Computed values

Compound & Space group & Case & Theory & Remark & Result \\
\hline
InPdZr$_2$ & P4/mmm, no. 123 & - & r2SCAN meta-GGA & - & field gradient Vzz (Zr) 1.04 ×10²¹ V/m²; field gradient's asymmetry (Zr) 0.00; quadrupole coupling size (Zr) 4.43 MHz; highest NQR line (Zr) 1.33 MHz; field gradient Vzz (Pd) -1.46 ×10²¹ V/m²; field gradient's asymmetry (Pd) 0.00 \\
AuSn$_3$Y$_2$ & Fmmm, no. 69 & - & r2SCAN meta-GGA & - & reflectance (450 nm) 52 %; reflectance (550 nm) 57 %; reflectance (633 nm) 62 %; reflectance (650 nm) 61 % \\
BCa$_3$O$_3$Sb & P6$_3$/mmc, no. 194 & 300 K & r2SCAN meta-GGA & - & frequency below which heat is carried (50%) 57 cm-1; frequency below which heat is carried (90%) 172 cm-1 \\
Au$_6$Cs$_3$S$_5$Tl & P31m, no. 157 & - & r2SCAN+SOC & - & valence spin splitting 7 meV; conduction spin splitting 1 meV \\
Ga$_4$S$_7$Sn & Pc, no. 7 & antimony replacing tin (Sb$_{Sn}$) & HSE06 hybrid DFT & further charges may be stable & transition level above valence band (+1/-1) 2.29 eV; transition level below conduction band (+1/-1) 0.95 eV; transition level above valence band (-1/-3) 2.57 eV; transition level below conduction band (-1/-3) 0.67 eV \\
PtIn8O8 & Fm-3m & electrons & r2SCAN+SOC & - & highest power factor over relaxation time (300 K) 1.4 ×10¹⁰ W/(m K² s); highest power factor over relaxation time (600 K) 3.9 ×10¹⁰ W/(m K² s); highest power factor over relaxation time (900 K) 7.0 ×10¹⁰ W/(m K² s) \\
AuSn$_2$Sr$_6$ & P2$_1$/c, no. 14 & 119Sn Mössbauer resonance & r2SCAN meta-GGA & - & isomer shift against CaSnO3 or SnO2 (Sn) 2.00 mm/s; quadrupole splitting (Sn) 0.67 mm/s; field gradient Vzz (Sn) -7.90 ×10²¹ V/m²; field gradient's asymmetry (Sn) 0.42 \\
C$_{12}$H$_{16}$N$_2$O$_5$ & P$\bar{1}$, no. 2 & - & r2SCAN+rVV10 & - & mean electron mass 3.10 m_e \\
SrNb$_2$O$_6$ (strontium metaniobate) & P2$_1$/c, no. 14 & terbium replacing strontium (Tb$_{Sr}$), under the most favorable growth conditions for the defect & r2SCAN with HSE06 band edges & further charges may be stable & formation energy with Fermi level in mid gap -1.42 eV \\
ordered MgSe$_{0.5}$S$_{0.5}$ & R$\bar{3}$m, no. 166 & self-localized electron & r2SCAN meta-GGA & no self-trapped carrier was found & trapping energy 0.00 eV \\
AuBrCl & P2$_1$/c, no. 14 & - & r2SCAN+rVV10 & - & energy of formation -0.2 eV/atom \\
YPt$_2$B$_2$C (yttrium platinum borocarbide) & I4/mmm, no. 139 & neutral native carbon interstitial (C$_{i}$), 30-atom cell, chemical potentials of the pure elements & vdW-DF2 & - & defect formation energy 2.0 eV \\
CaCl$_5$LiMn & C2/c, no. 15 & - & r2SCAN+U+rVV10 & - & distance to the next valence band of its spin 0.05 eV \\
As$_4$SiSnZn$_2$ & I$\bar{4}$, no. 82 & - & r2SCAN+SOC & The undoped crystal's own electrons and holes change the coefficient by 10 μV/K or more up to 10¹⁸ per cm³ at 900 K, and the second set's often at heavier doping and lower temperature too. Those values hang on the gap, and on giving electrons and holes the same relaxation time. r2SCAN usually makes a gap too narrow. HSE06 gives these bands a gap of 1.31 eV & undoped Seebeck coefficient (600 K) -503 μV/K; undoped Seebeck coefficient (900 K) -295 μV/K \\
F$_2$O$_2$Rb & C2/m, no. 12 & - & HSE06 hybrid DFT & doubtful: it includes the strain energy of another functional's geometry & energy of formation -0.8 eV/atom \\
Li$_3$Mn$_5$Te$_8$ & P$\bar{4}$m2, no. 115 & - & r2SCAN meta-GGA & - & volume 31 Å³/atom \\
LaN(100) deposited on orthorhombic perovskite BaTiO$_3$(100) & - & - & r2SCAN+rVV10 with HSE06 band edges & - & valence offset (film less substrate) 1.60 eV; conduction offset (film less substrate) -1.28 eV \\
CuKO$_2$Rb$_2$ & Pnnm, no. 58 & - & r2SCAN meta-GGA & - & field gradient Vzz (Rb) 7.72 ×10²¹ V/m²; field gradient's asymmetry (Rb) 0.82; quadrupole coupling size (Rb) 24.9 MHz; highest NQR line (Rb) 13.8 MHz; field gradient Vzz (K) 6.65 ×10²¹ V/m²; field gradient's asymmetry (K) 0.31 \\
Co$_3$CuInSb & P3m1, no. 156 & - & r2SCAN meta-GGA & doubtful & energy of formation 0.2 eV/atom \\
AsCu$_5$ & Cmmm, no. 65 & - & DFT-LDA & - & density of states within about 0.2 eV of the Fermi level 0.310 states/eV per atom \\
double perovskite Ba$_2$MgMoO$_6$ & - & electron transport & HSE06+SOC & - & Seebeck coefficient at 300 K (doping 1e+18 per cm³) -621 μV/K; Seebeck coefficient at 300 K (doping 1e+19 per cm³) -423 μV/K; Seebeck coefficient at 300 K (doping 1e+20 per cm³) -231 μV/K; Seebeck coefficient at 300 K (doping 1e+21 per cm³) -80 μV/K \\
Rb3Cu2Cl7 & Ccce & - & HSE06 hybrid DFT & - & sizes of the largest moments within atomic spheres (Cu) 0.64 μB \\
V$_3$W$_5$ & Im$\bar{3}$m, no. 229 & biaxially strained by -1.5% in the (110) plane & PBEsol+DMFT & - & largest lasting moment of a d shell in the paramagnet 0.118 μB; largest instantaneous moment of a d shell 1.779 μB; mass enhancement of the quasiparticles 1.086 \\
LaTiTaO6 & Pna21 & - & r2SCAN meta-GGA & - & switching barrier upper bound 51.5 meV/atom; polar well depth upper bound 51.5 meV/atom; ideal switching field upper bound 785 MV/cm; non-polar reference's energy above the crystal 51.5 meV/atom \\